{"formula": "monoclinic HoCrO4Br", "sg": "C2/m", "xc": "DFT (r2SCAN)", "nearest neighbours (Cr–O) [Å]": 1.62, "nearest neighbours (Ho–O) [Å]": 2.29, "nearest neighbours (Ho–Br) [Å]": 2.84}
{"formula": "orthorhombic MgTi5In2", "sg": "Amm2", "xc": "DFT (r2SCAN)", "nearest neighbours (Ti–Ti) [Å]": 2.76, "nearest neighbours (Mg–In) [Å]": 2.92, "nearest neighbours (Ti–In) [Å]": 2.94}
{"formula": "Ca2Zn3Sn6", "sg": "Cmcm", "xc": "DFT (r2SCAN)", "nearest neighbours (Zn–Sn) [Å]": 2.61, "nearest neighbours (Ca–Sn) [Å]": 3.26}
{"formula": "monoclinic NiSc6Se5", "sg": "C2/m", "xc": "DFT (r2SCAN)", "nearest neighbours (Ni–Sc) [Å]": 2.48, "nearest neighbours (Sc–Se) [Å]": 2.74}
{"formula": "hexagonal V2InC", "sg": "P6_3/mmc", "xc": "DFT (r2SCAN)", "nearest neighbours (V–C) [Å]": 2.03, "nearest neighbours (V–In) [Å]": 2.91}
{"formula": "K2NbO2F3", "sg": "Pnma", "xc": "DFT (r2SCAN)", "nearest neighbours (Nb–O) [Å]": 1.77, "nearest neighbours (Nb–F) [Å]": 2.02, "nearest neighbours (K–F) [Å]": 2.65}
{"formula": "tetragonal Mn2FeZnN", "sg": "P4/mmm", "xc": "DFT (r2SCAN)", "nearest neighbours (Fe–N) [Å]": 1.86, "nearest neighbours (Mn–N) [Å]": 1.99, "nearest neighbours (Mn–Zn) [Å]": 2.73}
{"formula": "tetragonal Hf2ZrNi4Bi2Sb2", "sg": "I-42m", "xc": "DFT (r2SCAN)", "nearest neighbours (Hf–Ni) [Å]": 2.58, "nearest neighbours (Ni–Sb) [Å]": 2.58, "nearest neighbours (Zr–Ni) [Å]": 2.62, "nearest neighbours (Ni–Bi) [Å]": 2.71}
{"formula": "trigonal NbNiP8", "sg": "P-31c", "xc": "DFT (r2SCAN)", "nearest neighbours (P–P) [Å]": 2.23, "nearest neighbours (Ni–P) [Å]": 2.31, "nearest neighbours (Nb–P) [Å]": 2.59}
{"formula": "rhombohedral Mg2Pd3P", "sg": "R-3m", "xc": "DFT (r2SCAN)", "nearest neighbours (Pd–P) [Å]": 2.43, "nearest neighbours (Mg–Pd) [Å]": 2.77}
{"formula": "orthorhombic Hf2CuZn3", "sg": "Pmm2", "xc": "DFT (r2SCAN)", "nearest neighbours (Cu–Zn) [Å]": 2.44, "nearest neighbours (Zn–Zn) [Å]": 2.45, "nearest neighbours (Hf–Cu) [Å]": 2.85, "nearest neighbours (Hf–Zn) [Å]": 2.85}
{"formula": "hexagonal TbCo4B", "sg": "P6/mmm", "xc": "DFT (r2SCAN)", "nearest neighbours (Co–B) [Å]": 2.05, "nearest neighbours (Co–Co) [Å]": 2.42, "nearest neighbours (Tb–Co) [Å]": 2.90}
{"formula": "orthorhombic Y11Pt4Zn9", "sg": "Cmmm", "xc": "DFT (r2SCAN)", "nearest neighbours (Y–Pt) [Å]": 2.83, "nearest neighbours (Pt–Zn) [Å]": 2.88, "nearest neighbours (Zn–Zn) [Å]": 2.94, "nearest neighbours (Y–Zn) [Å]": 3.03}
{"formula": "monoclinic Mn13Fe3O32", "sg": "C2/m", "xc": "r2SCAN+U", "nearest neighbours (Fe–O) [Å]": 1.89, "nearest neighbours (Mn–O) [Å]": 1.90}
{"formula": "monoclinic FrAs2", "sg": "C2/m", "xc": "r2SCAN+rVV10", "nearest neighbours (As–As) [Å]": 2.47, "nearest neighbours (Fr–Fr) [Å]": 3.75}
{"formula": "monoclinic C13H10FNO4S", "sg": "Pc", "xc": "r2SCAN+rVV10", "nearest neighbours (C–H) [Å]": 1.08, "nearest neighbours (O–N) [Å]": 1.23, "nearest neighbours (C–F) [Å]": 1.34, "nearest neighbours (C–C) [Å]": 1.39, "nearest neighbours (O–S) [Å]": 1.45}